formula & symmetry & theory & result \\
\hline
MnB2 & Pmmn & r2SCAN meta-GGA & unscreened Drude plasma frequency ħω_p 2.18 eV; solar energy absorption of an opaque layer 53 %; daylight transmission at 10 nm thickness 23 %; absorptive part ε_2 of the interband dielectric function averaged from 800 to 2500 nm 21 \\
LaMnNiSi2 & I-4m2 & r2SCAN meta-GGA & unscreened Drude plasma frequency ħω_p 3.78 eV; minimum unscreened ħω_p over polarizations 3.41 eV; first (lowest) plasmon energy 15.02 eV; solar energy absorption of an opaque layer 50 %; daylight transmission at 10 nm thickness 26 %; hyperbolic bandwidth 0.00 eV \\
Mg2CuSi2 & C2/m & r2SCAN meta-GGA & unscreened Drude plasma frequency ħω_p 4.61 eV; minimum unscreened ħω_p over polarizations 3.53 eV; first (lowest) plasmon energy 15.73 eV; solar energy absorption of an opaque layer 46 %; daylight transmission at 10 nm thickness 21 %; hyperbolic bandwidth 0.16 eV \\
La3Pt2AgIn3 & P-62m & r2SCAN meta-GGA & unscreened Drude plasma frequency ħω_p 3.35 eV; minimum unscreened ħω_p over polarizations 2.26 eV; first (lowest) plasmon energy 12.05 eV; localized surface plasmon resonance quality factor −ε_1/ε_2 at 633 nm 0.34; solar energy absorption of an opaque layer 42 %; daylight transmission at 10 nm thickness 28 % \\
YRu2GeSi & I4mm & r2SCAN meta-GGA & unscreened Drude plasma frequency ħω_p 4.46 eV; minimum unscreened ħω_p over polarizations 3.96 eV; first (lowest) plasmon energy 18.04 eV; solar energy absorption of an opaque layer 49 %; daylight transmission at 10 nm thickness 30 %; hyperbolic bandwidth 0.00 eV \\
Ca2YMg3 & P4/mmm & r2SCAN meta-GGA & unscreened Drude plasma frequency ħω_p 4.22 eV; minimum unscreened ħω_p over polarizations 4.15 eV; first (lowest) plasmon energy 10.34 eV; localized surface plasmon resonance quality factor −ε_1/ε_2 at 633 nm 0.53; solar energy absorption of an opaque layer 37 %; daylight transmission at 10 nm thickness 40 % \\
Y2AlGe2 & Immm & r2SCAN meta-GGA & unscreened Drude plasma frequency ħω_p 4.45 eV; minimum unscreened ħω_p over polarizations 3.20 eV; first (lowest) plasmon energy 14.99 eV; solar energy absorption of an opaque layer 47 %; daylight transmission at 10 nm thickness 26 %; hyperbolic bandwidth 0.00 eV \\
Sn5Sb & P6/mmm & r2SCAN meta-GGA & unscreened Drude plasma frequency ħω_p 9.07 eV; minimum unscreened ħω_p over polarizations 8.26 eV; first (lowest) plasmon energy 13.73 eV; localized surface plasmon resonance quality factor −ε_1/ε_2 at 633 nm 0.93; solar energy absorption of an opaque layer 14 %; daylight transmission at 10 nm thickness 11 % \\
RuPtGaAl & F-43m & r2SCAN meta-GGA & unscreened Drude plasma frequency ħω_p 4.57 eV; first (lowest) plasmon energy 19.98 eV; solar energy absorption of an opaque layer 49 %; daylight transmission at 10 nm thickness 31 %; absorptive part ε_2 of the interband dielectric function averaged from 800 to 2500 nm 23 \\
Sr2Rh3PtSn4 & P-4m2 & r2SCAN meta-GGA & unscreened Drude plasma frequency ħω_p 4.05 eV; minimum unscreened ħω_p over polarizations 2.53 eV; first (lowest) plasmon energy 11.82 eV; localized surface plasmon resonance quality factor −ε_1/ε_2 at 633 nm 0.62; solar energy absorption of an opaque layer 36 %; daylight transmission at 10 nm thickness 42 % \\
Sr2Ni6B & Fm-3m & r2SCAN meta-GGA & unscreened Drude plasma frequency ħω_p 3.37 eV; first (lowest) plasmon energy 13.06 eV; solar energy absorption of an opaque layer 46 %; daylight transmission at 10 nm thickness 25 %; absorptive part ε_2 of the interband dielectric function averaged from 800 to 2500 nm 32 \\
HfTa2Ir9 & P4/mmm & r2SCAN meta-GGA & unscreened Drude plasma frequency ħω_p 5.14 eV; minimum unscreened ħω_p over polarizations 4.84 eV; first (lowest) plasmon energy 14.37 eV; solar energy absorption of an opaque layer 43 %; daylight transmission at 10 nm thickness 15 %; hyperbolic bandwidth 0.00 eV \\
CaAg2P2 & I4/mmm & r2SCAN meta-GGA & unscreened Drude plasma frequency ħω_p 3.36 eV; minimum unscreened ħω_p over polarizations 2.86 eV; first (lowest) plasmon energy 14.44 eV; solar energy absorption of an opaque layer 59 %; daylight transmission at 10 nm thickness 39 %; hyperbolic bandwidth 0.00 eV \\
Sc3Se2S2 & C2/m & r2SCAN meta-GGA & unscreened Drude plasma frequency ħω_p 3.08 eV; minimum unscreened ħω_p over polarizations 2.79 eV; first (lowest) plasmon energy 1.33 eV; above-plasmon transparency window width 0.00 eV; solar energy absorption of an opaque layer 70 %; daylight transmission at 10 nm thickness 82 % \\
Mg3ZnGa3Ge2 & P-62m & r2SCAN meta-GGA & unscreened Drude plasma frequency ħω_p 5.63 eV; minimum unscreened ħω_p over polarizations 5.56 eV; first (lowest) plasmon energy 14.29 eV; localized surface plasmon resonance quality factor −ε_1/ε_2 at 633 nm 0.19; solar energy absorption of an opaque layer 33 %; daylight transmission at 10 nm thickness 9 % \\
Ni2HfGe & P6_3/mmc & r2SCAN meta-GGA & unscreened Drude plasma frequency ħω_p 3.86 eV; minimum unscreened ħω_p over polarizations 2.30 eV; first (lowest) plasmon energy 15.63 eV; solar energy absorption of an opaque layer 50 %; daylight transmission at 10 nm thickness 29 %; hyperbolic bandwidth 0.11 eV \\
ZnGa2Al2 & Ibam & r2SCAN meta-GGA & unscreened Drude plasma frequency ħω_p 6.74 eV; minimum unscreened ħω_p over polarizations 6.14 eV; first (lowest) plasmon energy 14.03 eV; localized surface plasmon resonance quality factor −ε_1/ε_2 at 633 nm 0.86; solar energy absorption of an opaque layer 19 %; daylight transmission at 10 nm thickness 9 % \\
CaAlSi & P6_3/mmc & r2SCAN meta-GGA & unscreened Drude plasma frequency ħω_p 3.07 eV; minimum unscreened ħω_p over polarizations 2.43 eV; first (lowest) plasmon energy 13.87 eV; solar energy absorption of an opaque layer 54 %; daylight transmission at 10 nm thickness 34 %; hyperbolic bandwidth 0.15 eV \\
BaCa2LaCu & P4/mmm & r2SCAN meta-GGA & unscreened Drude plasma frequency ħω_p 2.41 eV; minimum unscreened ħω_p over polarizations 2.20 eV; first (lowest) plasmon energy 8.99 eV; localized surface plasmon resonance quality factor −ε_1/ε_2 at 633 nm 0.66; solar energy absorption of an opaque layer 40 %; daylight transmission at 10 nm thickness 42 % \\
La4Pt2O & I4/mmm & r2SCAN meta-GGA & unscreened Drude plasma frequency ħω_p 2.84 eV; minimum unscreened ħω_p over polarizations 1.49 eV; first (lowest) plasmon energy 8.06 eV; solar energy absorption of an opaque layer 49 %; daylight transmission at 10 nm thickness 38 %; hyperbolic bandwidth 0.00 eV \\
Mg3PdIn & C2/m & r2SCAN meta-GGA & unscreened Drude plasma frequency ħω_p 5.03 eV; minimum unscreened ħω_p over polarizations 4.23 eV; first (lowest) plasmon energy 11.29 eV; localized surface plasmon resonance quality factor −ε_1/ε_2 at 633 nm 0.37; solar energy absorption of an opaque layer 30 %; daylight transmission at 10 nm thickness 19 % \\
Ti4IrPd & P4/mmm & r2SCAN meta-GGA & unscreened Drude plasma frequency ħω_p 3.80 eV; minimum unscreened ħω_p over polarizations 2.72 eV; first (lowest) plasmon energy 11.40 eV; solar energy absorption of an opaque layer 40 %; daylight transmission at 10 nm thickness 15 %; hyperbolic bandwidth 0.00 eV \\
Ru3Si & P4/mmm & r2SCAN meta-GGA & unscreened Drude plasma frequency ħω_p 5.91 eV; localized surface plasmon resonance quality factor −ε_1/ε_2 at 633 nm 0.37; solar energy absorption of an opaque layer 32 %; daylight transmission at 10 nm thickness 17 %; absorptive part ε_2 of the interband dielectric function averaged from 800 to 2500 nm 59 \\
SrPd3Zn9 & C2/m & r2SCAN meta-GGA & unscreened Drude plasma frequency ħω_p 5.03 eV; minimum unscreened ħω_p over polarizations 4.46 eV; first (lowest) plasmon energy 10.94 eV; localized surface plasmon resonance quality factor −ε_1/ε_2 at 633 nm 1.2; solar energy absorption of an opaque layer 24 %; daylight transmission at 10 nm thickness 33 % \\